Computed values

formula & symmetry & functional & remark & result \\
\hline
NbRhSn & F$\bar{4}$3m & PET-MAD-S 1.6 (machine-learned potential) & - & cell volume 234.6 Å³; number of formula units Z 4; volume per atom 19.55 Å³ \\
KHgF & P4/nmm & SCAN & - & unit cell volume (Z = 2) 143.5 Å³; volume per atom 23.91 Å³ \\
USbSe & P4/nmm & r²SCAN & - & volume of the unit cell 158.1 Å³; number of formula units Z 2 \\
Sr2H2BrI & P4mm & PET-MAD-S 1.6+D3(BJ) (machine-learned potential) & - & unit cell volume 141.1 Å³; number of atoms in the cell 6; volume per atom 23.52 Å³ \\
2H-LiNbS$_2$ & P6$_3$/mmc & MACE-MPA-0 (machine-learned potential) & - & volume of the conventional unit cell 127.7 Å³; number of formula units Z 2; volume per atom 15.96 Å³ \\
C$_5$H$_4$AgF$_3$N$_2$O$_3$S & C2/c & r2SCAN+rVV10 & - & unit-cell volume 1742 Å³; number of formula units Z 8; volume per atom 11.46 Å³ \\
Heusler Pd$_2$ZrSn & - & revPBE+D3 & - & cell volume V (16 atoms) 277.0 Å³; volume per atom 17.31 Å³ \\
Ag$_2$ZnF$_4$ & I$\bar{4}$ & HISS+SOC & - & cell volume V (14 atoms) 296.7 Å³ \\
SrCa$_3$Sn$_2$O$_8$ & Pm & r²SCAN & - & unit-cell volume 188.6 Å³; number of formula units Z 1 \\
ScHf$_2$As & Cmcm & SevenNet-l3i5 (machine-learned potential) & - & unit cell volume 333.5 Å³; number of atoms in the cell 16 \\
CdZn$_3$Se$_4$ & I$\bar{4}$2m & r2SCAN+rVV10 & - & volume of the unit cell 381.1 Å³; number of atoms in the cell 16 \\
HfCo$_2$Ga$_3$ & P6/mmm & r²SCAN & - & cell volume 84.48 Å³; number of formula units Z 1; volume per atom 14.08 Å³ \\
W$_2$TeSe$_3$ & P3m1 & r2SCAN+rVV10 & - & unit cell volume 130.9 Å³; number of formula units Z 1; volume per atom 21.81 Å³ \\
CaPtO$_2$ & P4/mmm & r²SCAN & - & conventional cell volume (4 atoms) 52.04 Å³ \\
AgCr$_2$BiBr$_8$ & I422 & HSE06 & not the ground state & unit-cell volume 679.9 Å³; number of formula units Z 2 \\
Hf$_3$SnO$_8$ & C2/m & GAM & - & conventional cell volume 305.6 Å³; number of formula units Z 2 \\
NaClF$_6$ & R$\bar{3}$ & PET-MAD-S 1.6 (machine-learned potential) & - & unit cell volume (hexagonal axes, Z = 3) 299.5 Å³; volume per atom 12.48 Å³ \\
diamond (C) & - & LAK & - & cell volume V 45.81 Å³; number of atoms in the cell 8; volume per atom 5.727 Å³ \\
Cs$_3$Na$_2$Ti$_8$O$_{18}$ & Pm & r²SCAN & - & unit-cell volume (Z = 1) 476.5 Å³; volume per atom 15.37 Å³ \\
W2Mo & P-3m1 & r²SCAN & - & volume of the conventional unit cell 47.67 Å³; number of formula units Z 1 \\
NaCuZnSnSe4 & I-4 & HSE06 & - & unit cell volume (16 atoms) 416.8 Å³ \\
BiAlAsSb & R3m & MACE-MPA-0 (machine-learned potential) & - & volume of the conventional unit cell (hexagonal axes) 310.6 Å³; number of atoms in the cell 12 \\
AlSi$_2$C$_2$N & P3m1 & r2SCAN+rVV10 & - & cell volume (Z = 2) 124.2 Å³; volume per atom 10.35 Å³ \\
GeSi3O8 & P312 & r²SCAN & - & unit cell volume 387.7 Å³; number of formula units Z 2 \\
Li$_4$Au$_3$Sb & I4/mmm & r²SCAN & - & volume of the conventional unit cell (Z = 2) 257.7 Å³ \\
NiNbO$_4$ & P2/c & r2SCAN+U & - & conventional cell volume (12 atoms) 124.4 Å³; volume per atom 10.37 Å³ \\
Na$_2$Mg$_2$NiGa$_4$Al$_{18}$Ti$_2$O$_{41}$ & Cm & r²SCAN & - & cell volume V 1406 Å³; number of formula units Z 2 \\
Cd$_2$SeTe & R3m & bond-order (force field) & - & volume of the conventional unit cell (hexagonal axes) 736.2 Å³; number of formula units Z 6; volume per atom 30.67 Å³ \\
C12H8N4S2 & P21/c & HSE06+D3 & - & conventional cell volume 576.2 Å³; number of atoms in the cell 52 \\
Nb$_2$Ni$_2$GeSi & Pmc2$_1$ & PET-OMat-S (machine-learned potential) & - & volume of the unit cell (12 atoms) 168.4 Å³ \\
HfZrGeSiO$_8$ & P$\bar{1}$ & LDA & - & cell volume 124.7 Å³; number of atoms in the cell 12; volume per atom 10.39 Å³ \\
Sr2WO5 & C2/c & HSE06 & - & volume of the unit cell (32 atoms) 470.4 Å³; volume per atom 14.70 Å³ \\